Calculated properties

| compound | symmetry | method | result |
|---|---|---|---|
| NbV$_2$Ga$_2$ | C2/m | r²SCAN | unscreened intraband plasma energy 3.42 eV; minimum unscreened plasma energy over polarizations 2.66 eV; lowest plasmon energy 18.82 eV; solar energy absorption of an opaque layer 42 %; daylight transmittance of a 10 nm film 19 %; spectral extent of optical hyperbolicity 0.00 eV |
| Ti$_6$NbZn | P4/mmm | r²SCAN | unscreened intraband plasma energy 3.75 eV; minimum unscreened plasma energy over polarizations 3.63 eV; lowest plasmon energy 17.10 eV; localized surface plasmon resonance quality factor −ε$_1$/ε$_2$ at 633 nm 0.27; solar energy absorption of an opaque layer 39 %; daylight transmittance of a 10 nm film 27 % |
| LiGe | I4$_1$/amd | r²SCAN | unscreened intraband plasma energy 4.87 eV; minimum unscreened plasma energy over polarizations 4.58 eV; lowest plasmon energy 15.48 eV; solar energy absorption of an opaque layer 38 %; daylight transmittance of a 10 nm film 17 %; spectral extent of optical hyperbolicity 0.00 eV |
| Y$_3$Co$_2$Sn$_7$ | Cmmm | r²SCAN | unscreened intraband plasma energy 3.55 eV; minimum unscreened plasma energy over polarizations 2.21 eV; lowest plasmon energy 14.23 eV; solar energy absorption of an opaque layer 43 %; daylight transmittance of a 10 nm film 18 %; spectral extent of optical hyperbolicity 0.00 eV |
| CaPtAuIn2 | P4/nmm | r²SCAN | unscreened intraband plasma energy 5.26 eV; minimum unscreened plasma energy over polarizations 4.08 eV; lowest plasmon energy 10.18 eV; localized surface plasmon resonance quality factor −ε$_1$/ε$_2$ at 633 nm 1.3; solar energy absorption of an opaque layer 28 %; daylight transmittance of a 10 nm film 38 % |
| Hf$_2$ZnN | Cmcm | r²SCAN | unscreened intraband plasma energy 3.52 eV; minimum unscreened plasma energy over polarizations 2.76 eV; lowest plasmon energy 16.09 eV; solar energy absorption of an opaque layer 45 %; daylight transmittance of a 10 nm film 22 %; spectral extent of optical hyperbolicity 0.00 eV |
| CaZn$_2$Ge$_2$ | P4/nmm | r²SCAN | unscreened intraband plasma energy 5.21 eV; minimum unscreened plasma energy over polarizations 1.57 eV; lowest plasmon energy 14.02 eV; solar energy absorption of an opaque layer 44 %; daylight transmittance of a 10 nm film 19 %; spectral extent of optical hyperbolicity 0.56 eV |
| MgAu8Al2 | C2/m | r²SCAN | unscreened intraband plasma energy 5.98 eV; minimum unscreened plasma energy over polarizations 5.43 eV; localized surface plasmon resonance quality factor −ε$_1$/ε$_2$ at 633 nm 0.95; solar energy absorption of an opaque layer 25 %; daylight transmittance of a 10 nm film 26 %; spectral extent of optical hyperbolicity 0.00 eV |
| La$_3$Au$_2$Ga$_4$ | C2/m | r²SCAN | unscreened intraband plasma energy 2.45 eV; minimum unscreened plasma energy over polarizations 2.15 eV; lowest plasmon energy 12.62 eV; localized surface plasmon resonance quality factor −ε$_1$/ε$_2$ at 633 nm 0.13; solar energy absorption of an opaque layer 44 %; daylight transmittance of a 10 nm film 25 % |
| BaLaSn | I4/mmm | r²SCAN | unscreened intraband plasma energy 2.01 eV; minimum unscreened plasma energy over polarizations 0.41 eV; lowest plasmon energy 9.88 eV; solar energy absorption of an opaque layer 55 %; daylight transmittance of a 10 nm film 34 %; spectral extent of optical hyperbolicity 0.00 eV |
| Sc$_2$TiIr$_3$ | P4/mmm | r²SCAN | unscreened intraband plasma energy 4.51 eV; minimum unscreened plasma energy over polarizations 3.01 eV; lowest plasmon energy 13.27 eV; localized surface plasmon resonance quality factor −ε$_1$/ε$_2$ at 633 nm 0.08; solar energy absorption of an opaque layer 43 %; daylight transmittance of a 10 nm film 25 % |
| Au$_7$Zn$_3$ | C2/m | r²SCAN | unscreened intraband plasma energy 7.76 eV; minimum unscreened plasma energy over polarizations 7.10 eV; localized surface plasmon resonance quality factor −ε$_1$/ε$_2$ at 633 nm 1.8; solar energy absorption of an opaque layer 21 %; daylight transmittance of a 10 nm film 38 %; spectral extent of optical hyperbolicity 0.00 eV |
| TiNbAs | Pnma | r²SCAN | unscreened intraband plasma energy 3.10 eV; minimum unscreened plasma energy over polarizations 2.75 eV; lowest plasmon energy 20.28 eV; solar energy absorption of an opaque layer 43 %; daylight transmittance of a 10 nm film 20 %; spectral extent of optical hyperbolicity 0.00 eV |
| Ca5Pd2Au2 | Cmce | r²SCAN | unscreened intraband plasma energy 3.01 eV; minimum unscreened plasma energy over polarizations 2.80 eV; lowest plasmon energy 9.17 eV; localized surface plasmon resonance quality factor −ε$_1$/ε$_2$ at 633 nm 0.65; solar energy absorption of an opaque layer 40 %; daylight transmittance of a 10 nm film 44 % |
| Sr2RhZn | Amm2 | r²SCAN | unscreened intraband plasma energy 3.46 eV; minimum unscreened plasma energy over polarizations 2.49 eV; lowest plasmon energy 6.44 eV; localized surface plasmon resonance quality factor −ε$_1$/ε$_2$ at 633 nm 0.12; solar energy absorption of an opaque layer 46 %; daylight transmittance of a 10 nm film 34 % |
| Au4Al2Sn | R-3m | r²SCAN | unscreened intraband plasma energy 6.00 eV; minimum unscreened plasma energy over polarizations 4.46 eV; lowest plasmon energy 12.09 eV; localized surface plasmon resonance quality factor −ε$_1$/ε$_2$ at 633 nm 0.99; solar energy absorption of an opaque layer 22 %; daylight transmittance of a 10 nm film 16 % |
| BaIrGa$_4$ | Pmma | r²SCAN | unscreened intraband plasma energy 3.71 eV; minimum unscreened plasma energy over polarizations 2.96 eV; lowest plasmon energy 12.87 eV; solar energy absorption of an opaque layer 47 %; daylight transmittance of a 10 nm film 24 %; spectral extent of optical hyperbolicity 0.00 eV |
| BaZnSn | P6$_3$/mmc | r²SCAN | unscreened intraband plasma energy 1.58 eV; minimum unscreened plasma energy over polarizations 0.89 eV; lowest plasmon energy 10.05 eV; localized surface plasmon resonance quality factor −ε$_1$/ε$_2$ at 633 nm 0.13; solar energy absorption of an opaque layer 55 %; daylight transmittance of a 10 nm film 43 % |
| FeNiGaAl | F-43m | r²SCAN | unscreened intraband plasma energy 3.65 eV; lowest plasmon energy 18.74 eV; localized surface plasmon resonance quality factor −ε$_1$/ε$_2$ at 633 nm 0.21; solar energy absorption of an opaque layer 45 %; daylight transmittance of a 10 nm film 27 %; mean interband ε″ (800–2500 nm) 28 |
| Sc$_2$CoSn$_6$ | Cmmm | r²SCAN | unscreened intraband plasma energy 4.13 eV; minimum unscreened plasma energy over polarizations 3.07 eV; lowest plasmon energy 14.54 eV; solar energy absorption of an opaque layer 41 %; daylight transmittance of a 10 nm film 18 %; spectral extent of optical hyperbolicity 0.00 eV |
| Mg$_3$ZnIn$_3$ | Cmmm | r²SCAN | unscreened intraband plasma energy 6.61 eV; minimum unscreened plasma energy over polarizations 5.98 eV; lowest plasmon energy 11.44 eV; localized surface plasmon resonance quality factor −ε$_1$/ε$_2$ at 633 nm 1.5; solar energy absorption of an opaque layer 16 %; daylight transmittance of a 10 nm film 21 % |
| ScHfPd$_4$Si$_2$ | Amm2 | r²SCAN | unscreened intraband plasma energy 3.58 eV; minimum unscreened plasma energy over polarizations 2.22 eV; lowest plasmon energy 17.44 eV; solar energy absorption of an opaque layer 47 %; daylight transmittance of a 10 nm film 24 %; spectral extent of optical hyperbolicity 0.00 eV |
| Ca3CuGa3Sn2 | P-62m | r²SCAN | unscreened intraband plasma energy 3.44 eV; minimum unscreened plasma energy over polarizations 3.25 eV; lowest plasmon energy 13.39 eV; localized surface plasmon resonance quality factor −ε$_1$/ε$_2$ at 633 nm 0.34; solar energy absorption of an opaque layer 39 %; daylight transmittance of a 10 nm film 18 % |
| LaZn$_{11}$Ga | C2/m | r²SCAN | unscreened intraband plasma energy 5.63 eV; minimum unscreened plasma energy over polarizations 5.00 eV; lowest plasmon energy 12.39 eV; localized surface plasmon resonance quality factor −ε$_1$/ε$_2$ at 633 nm 0.41; solar energy absorption of an opaque layer 29 %; daylight transmittance of a 10 nm film 10 % |